Computed values

1. YNi5Si3 (Pnma): r2SCAN calculated band gap Eg 0.00 eV
2. Mg2BeCd3Te6 (P3m1), under biaxial strain of -1.5% in the (0001) plane, other dimensions fixed: r2SCANh calculated band gap Eg 2.18 eV
3. Cu2InAlS4 (I-42m): evGW@r2SCAN calculated band gap Eg 1.57 eV
4. C8H17NSSi (P-1): HSE06 calculated band gap Eg 3.89 eV
5. FeInNpO6 (P42nm): r2SCAN+U calculated band gap Eg 1.77 eV
6. Ag3TeI (R3): HSE06 calculated band gap Eg 1.60 eV
7. Zr2SnSe5 (P3m1): HSE06 calculated band gap Eg 0.32 eV
8. NaCoF6 (R-3): r2SCAN+rVV10 calculated band gap Eg 0.00 eV
9. BaLaSn2Se (P4/nmm), no spin: r2SCAN+rVV10 calculated band gap Eg 0.00 eV
10. IrMn3Ag2 (Pm), -3% biaxial strain in the (001) plane: HSE06 calculated band gap Eg 0.00 eV
11. NbCrCo2 (Cmcm): r2SCAN calculated band gap Eg 0.00 eV
12. CrSi2 (chromium disilicide) (Fddd): HSE06 calculated band gap Eg 0.71 eV [lab value: CrSi2 (hexagonal): band gap = 0.35 eV (indirect, optical measurements)]
13. TlAl2As3 (Cmc21): r2SCAN+rVV10 calculated band gap Eg 1.13 eV
14. MgAsP (C222): DSH calculated band gap Eg 1.81 eV
15. YSc6Zr3 (P21/m): r2SCAN calculated band gap Eg 0.00 eV
16. NbMoWSe6 (Cm): HSE03 calculated band gap Eg 0.00 eV
17. BaTi4N6 (Cmcm): HSE06 calculated band gap Eg 1.08 eV
18. Sr2Pd6InSi (C2/m): r2SCAN calculated band gap Eg 0.00 eV
19. MgAuP (P63/mmc), under 8 GPa: r2SCAN calculated band gap Eg 0.00 eV
20. LiAl2SbO6 (R3): HSE06 calculated band gap Eg 5.11 eV
21. Zr3HfCN3 (P4mm): HSE06 calculated band gap Eg 0.00 eV
22. Rb2HfBr4I2 (C2/m), +2.4% uniaxial strain along [010], other dimensions held: HSE06 calculated band gap Eg 3.84 eV
23. ordered Mg0.5Hg0.5O (R-3m), under 12 GPa: PBEsol calculated band gap Eg 1.56 eV
24. Hg2ZnSSe2 (Cm): LDA calculated band gap Eg 0.00 eV